First-principles data

r2SCAN meta-GGA gives CdSnGeAsP [P1] (at 300 K) a lattice thermal conductivity of 3.1 W/(m K), an isotopically pure lattice thermal conductivity of 3.1 W/(m K), a lattice thermal conductivity in 100 nm grains of 1.9 W/(m K), a lattice thermal diffusivity of 1.9 mm²/s, an isochoric heat capacity of 1.61 MJ/(m³ K) and a heat capacity weighted anharmonic linewidth percent of frequency of 1.8. r2SCAN meta-GGA gives Ca2ZnSnO5 [Cmc21] (at 300 K) a lattice thermal conductivity (a) of 7.3 W/(m K), a lattice thermal conductivity (b) of 2.5 W/(m K) and a lattice thermal conductivity (c) of 2.3 W/(m K). r²SCAN+U predicts that Zn<sub>2</sub>MnSbO<sub>6</sub> [#1] (absolute temperature 300 K) has a lattice thermal conductivity (a) of 6.4 W/(m K), a lattice thermal conductivity (b) of 5.7 W/(m K) and a lattice thermal conductivity (c) of 6.1 W/(m K). r²SCAN+rVV10 predicts that CdZnSn<sub>2</sub>As<sub>4</sub> [#82] (absolute temperature 300 K) has a lattice thermal conductivity of 10 W/(m K), an isotopically pure lattice thermal conductivity of 10 W/(m K), a lattice thermal conductivity in 100 nm grains of 3.8 W/(m K), a lattice thermal diffusivity of 6.8 mm²/s, an isochoric heat capacity of 1.49 MJ/(m³ K) and a heat capacity weighted anharmonic linewidth percent of frequency of 1.3. r2SCAN meta-GGA predicts that K<sub>4</sub>Hf<sub>5</sub>O<sub>12</sub> [#164] (absolute temperature 300 K) has a lattice thermal conductivity (a) of 4.5 W/(m K), a lattice thermal conductivity (b) of 4.5 W/(m K) and a lattice thermal conductivity (c) of 3.1 W/(m K). r2SCAN meta-GGA predicts that CaLu<sub>2</sub>O<sub>4</sub> [#62] (absolute temperature 300 K) has a lattice thermal conductivity (a) of 2.0 W/(m K), a lattice thermal conductivity (b) of 5.1 W/(m K) and a lattice thermal conductivity (c) of 2.0 W/(m K). r2SCAN meta-GGA predicts that Sr<sub>3</sub>CdIrO<sub>6</sub> [#167] (absolute temperature 600 K) has a lattice thermal conductivity of 2.2 W/(m K), an isotopically pure lattice thermal conductivity of 2.2 W/(m K), a lattice thermal conductivity in 100 nm grains of 1.9 W/(m K), a lattice thermal diffusivity of 0.78 mm²/s, an isochoric heat capacity of 2.79 MJ/(m³ K) and a heat capacity weighted anharmonic linewidth percent of frequency of 6.1. r2SCAN meta-GGA gives Bi3Al5S12 [Ia-3d] (at 300 K) a lattice thermal conductivity of 0.86 W/(m K), an isotopically pure lattice thermal conductivity of 0.87 W/(m K), a lattice thermal conductivity in 100 nm grains of 0.82 W/(m K), a lattice thermal diffusivity of 0.50 mm²/s, an isochoric heat capacity of 1.72 MJ/(m³ K) and a heat capacity weighted anharmonic linewidth percent of frequency of 6.6.